Calculated properties

We ran r²SCAN on a-(Hf0.55Zr0.45)O2 (remark: a learned potential made the glass) and found that its static relative permittivity εr is 20.4.
We ran r²SCAN on a-Al-Si-O-N (cation ratio Al:Si = 50:50, N/(N+O) = 0.47) (remark: a learned potential made the glass) and found that its static relative permittivity εr is 8.507.